Calculations on VCr3S6 in R-3 with DFT-r2SCAN (remark: not the ground state) yield a unit cell volume (hexagonal axes) of 529.3 Å³, a number of formula units Z of 3 and a volume per atom of 17.64 Å³.
With DFT-HSE06, we obtain for AlWO₄ in C2/m a unit cell volume of 236.1 Å³, a number of formula units Z of 4 and a volume per atom of 9.839 Å³.
With HSEsol, we obtain for CoCu3Al6 in P3m1 a unit cell volume (Z = 1) of 139.9 Å³.
With CHGNet 0.3.0 (machine-learned potential), we obtain for FeB-type ZrGe a unit cell volume of 152.3 Å³ and a number of formula units Z of 4.
Calculations on AlGaCaSe₂S₂ in P2₁ with PET-OMat-S (machine-learned potential) yield a unit cell volume of 351.9 Å³ and a number of formula units Z of 2.
Calculations on HgPtCl6 in C2/m with DFT (LDA) yield a unit cell volume of 365.4 Å³ and a number of atoms in the cell of 16.
With r2SCAN+rVV10, we obtain for Y₂ErCs₃Te₆ in C2/m a unit cell volume (Z = 2) of 926.6 Å³.
Calculations on InCu₆La₂ in P-3m1 with DFT-PBEsol yield a unit cell volume (Z = 1) of 159.5 Å³.
Calculations on Ga₃Mg₅ in I4/mcm with DFT-r2SCAN yield a unit cell volume of 642.2 Å³ and a number of atoms in the cell of 32.
With PET-MAD-S 1.6 (machine-learned potential), we obtain for Ru4PtGa5 in P4/mmm a unit cell volume (Z = 1) of 137.0 Å³.
Calculations on Nb₂PbO₆ in C2/m with PBEsol+U yield a unit cell volume of 264.2 Å³ and a number of formula units Z of 2.
Calculations on In₄CuPd₅ in P4/mmm with PET-MAD-S 1.6 (machine-learned potential) yield a unit cell volume (10 atoms) of 166.6 Å³.